YFe4Al8 (space group #139); GGA-PBEsol; electrical resistivity at 300 K: 22.0 μΩ-cm
Mn6Sn2C (space group #225); r²SCAN; calculated band-gap energy: 0.00 eV
AgSnF5 (space group #15), (10-2)-oriented surface, outermost layer F, subsurface AgSnF3; r²SCAN; outward relaxation of surface F atoms relative to the slab center: -0.14 Å
TiSbS3 (space group #62); r2SCAN+rVV10; average volume per atom: 21.2 Å³ per atom
Li2ScMnS4 (space group #10), neutral copper in an interstitial position, 32-atom cell; PBEsol+DMFT; largest persistent d-electron local moment in the paramagnet: 4.286 Bohr magnetons; largest unscreened (instantaneous) d-shell local moment: 4.361 Bohr magnetons
hexagonal MoTe2 (0001)/BAs (111)B heterojunction; r2SCAN+rVV10 with HSE06 band edges; band offset VBM(film) − VBM(substrate): -0.28 eV; band offset CBM(film) − CBM(substrate): -0.83 eV
SrPtIrO6 (space group P312); r²SCAN; mh (∥ ab): 2.4 mₑ; effective mass of holes in the c direction: 16 mₑ
Na2Sb2SeS3 (space group #12); HSE12 (remark: doubtful: it includes the strain energy of another functional's geometry); ΔE vs. Pm order: 1.709 meV atom⁻¹
Y2GaGe (space group #38); r²SCAN; 11 component of the elastic stiffness tensor in Voigt notation: 163 GPa; 12 component of the elastic stiffness tensor in Voigt notation: 51.8 GPa; 13 component of the elastic stiffness tensor in Voigt notation: 28.0 GPa; 22 component of the elastic stiffness tensor in Voigt notation: 140 GPa; 23 component of the elastic stiffness tensor in Voigt notation: 42.5 GPa; 33 component of the elastic stiffness tensor in Voigt notation: 173 GPa
PbHgS2 (space group #123); GGA-PBEsol; electronic density of states near the Fermi level (within about 0.2 eV): 0.300 states/eV per atom
Eu2Fe4AsP3 (space group #38), on the lattice of Eu2Pd4AsP3; PET-OMat-S (machine-learned potential); lowest optical phonon frequency at Γ (imaginary shown as negative): 72.36 1/cm
GaAl2P3 (space group #9), phosphorus vacancy, site 4a at 0.37 0.42 0.13, in the growth that favours it most; r2SCAN with HSE06 band edges (remark: further charges may be stable); formation energy with the Fermi level at midgap: 3.00 eV